We ran r²SCAN+rVV10 on BeO2H2(011) covered by tetragonal PbTiO3(210) and found that its ideal work of separation (W_sep) is 1.11 J m⁻², its minimum interfacial distance is 1.56 Å and its interfacial dipole is 0.02 eV.

We ran r²SCAN+rVV10 on CaPtO3(110) covered by In2O3(110) and found that its ideal work of separation (W_sep) is 2.12 J m⁻², its minimum interfacial distance is 2.05 Å and its interfacial dipole is -0.56 eV.